[r2SCAN] Sc5Ru4Sn (P4/mmm, tetragonal): real part of the dielectric constant at a wavelength of 633 nm = 2.6, absorptive part ε2 of the complex permittivity for 633 nm light = 16
[r2SCAN] TaNb6W (Amm2): real part of the dielectric constant at a wavelength of 633 nm = -1.5, absorptive part ε2 of the complex permittivity for 633 nm light = 19